Computed values

| crystal | space group | method | cell volume V (hexagonal axes, 21 atoms) [Å³] | volume per atom [Å³] |
|---|---|---|---|---|
| Sr2MgCdSb2Te | R3m | r2SCAN+rVV10 | 673.0 | 32.05 |